r2SCAN with hybrid band edges predicts that GaN with a B2Si2O7 overlayer (remark: a learned potential made the glass) has a ΔE_v (barrier for holes) of 3.136 eV.

r²SCAN gives tetragonal Zr5MoRh4 (P4/mmm, #123) a hyperbolic bandwidth of 0.00 eV and an average interband dielectric loss factor ε″ over the 800–2500 nm band of 41.

r2SCAN+rVV10 predicts that rhombohedral Mn3PSe8 (R-3m, #166) (calculated at 600 K) has a κ_L ∥ a (within one 100 nm grain) of 7.0 W/(m·K), an intragranular κ_lat along the b axis (grain size 100 nm) of 7.0 W/(m·K) and a c-axis lattice thermal conductivity of a single 100 nm grain of 0.61 W/(m·K).

HSE06 gives trigonal HfTaNb (P3m1, #156) a D(E) averaged from about 0.2 eV below to about 0.2 eV above E_F of 0.900 states/eV per atom and an average band velocity magnitude at E_F of 4.301 10⁵ m/s.

r²SCAN predicts that rhombohedral Y2Co3Ge (R-3m, #166) has a magnetization of 0.44 T and a P(E_F) of -13 %.

r2SCAN and HSE06 predicts that double perovskite strontium yttrium ruthenate has a centre of the most intense infrared absorption band of 522 1/cm, an integrated intensity of the strongest infrared absorption band of 2119 km/mol, a total intensity of the IR-active modes of 12571 km/mol and a highest infrared-active longitudinal optical mode frequency of 733 1/cm.

r²SCAN gives tetragonal La2Pt4AgSb3 (P-4m2, #115) an average QTAIM charge of La of 1.68 e, an average QTAIM charge of Pt of -1.05 e, an average QTAIM charge of Ag of -0.03 e and an average QTAIM charge of Sb of 0.30 e.

r2SCAN+rVV10 gives rhombohedral Sn2SeCl2 (R-3m, #166) a centre of gravity of the occupied Cl 3p states with respect to the top of the valence band of -3.43 eV.